Simulation summary

| Formula | Space group | Case | Method | Result |
|---|---|---|---|---|
| PdTiSe2 | C2/m | - | r²SCAN+rVV10 | hole DOS mass m_dh 2.2 m_e; N_v at 300 K 8.1e+19 per cm³; energy separation ΔE to the next valence band 0.19 eV |
| Bi₂Zr | Pnnm | - | G₀W₀@r²SCAN | τ_e at 2 eV (G₀W₀) 8.8 fs; electron IMFP at 2 eV (G0W0) 1.66 nm; electron IMFP at 5 eV (G0W0) 0.4 nm; hot-hole lifetime at 2 eV (G0W0) 10.4 fs; inelastic mean free path (IMFP) of 2 eV holes from G₀W₀ 2.9 nm |
| hexagonal close-packed titanium | - | Va_Ti⁰, Ti-rich | r²SCAN | unrelaxed defect formation energy 2.40 eV |
| CuAsO₄ | I4₁md | - | HSE | calculated minimum vertical gap between the valence and conduction bands 2.03 eV |
| InCu₃Ba | I4mm | on the lattice of BaAg3In | DFT-LDA | mean density of states in a window of roughly ±0.2 eV centred on E_F 0.437 states/eV per atom |
| Y₄ON₃ | Pm3̄m | - | r²SCAN | bulk modulus 170 GPa |
| Zr₂NbSe₃Te₂S | Cm | - | OFR2 | mean density of states in a window of roughly ±0.2 eV centred on E_F 0.424 states/eV per atom |
| La2Rh2Zn | C2/c | - | GGA-PBEsol | Debye temperature from elastic constants 212.5 K |
| Y2Ru3Ga5 | Ibam | - | r²SCAN | shortest Ru–Ga distance 2.46 Å; shortest Y–Ru distance 2.95 Å |
| NaAg2AsCl6 | R3 | - | r²SCAN+rVV10 | average volume per atom 23.5 Å3/atom |
| MgCaLi₂Br₆ | R3 | - | HSE | average volume per atom 26.2 Å3/atom |
| titanium sesquioxide (Ti₂O₃) | C2/m | - | r²SCAN+U | m_h* (⊥ bc plane) 11 m_e; hole effective mass along b 14 m_e; hole effective mass along the c axis 24 m_e |
| Ta6W6S12SbTe11 | P31m | - | HSE06+D3(BJ) | mean density of states in a window of roughly ±0.4 eV centred on E_F 0.404 states/eV per atom |
| IrCoFeNb | Pmmm | - | r²SCAN | L* value 84; CIELAB a* -1; b* 0.00; chroma in the CIE L*a*b* colour space 1 |
| Ir₂NiGe₄ | C2/m | - | r²SCAN | Ni 3d PDOS per atom integrated over occupied states 8.8; occupied Ni 3d band centre relative to E_F -2.64 eV; Ir 5d PDOS per atom integrated over occupied states 8.1; occupied Ir 5d band centre relative to E_F -3.11 eV; Ge 4s PDOS per atom integrated over occupied states 1.5; occupied Ge 4s band centre relative to E_F -8.80 eV |
| PtRh₃Y₂Si₄ | P4̄m2 | - | r²SCAN | V_zz at the Y nucleus 3.66 ×10²¹ V/m²; (V_xx − V_yy)/V_zz at the Y site 0.08 |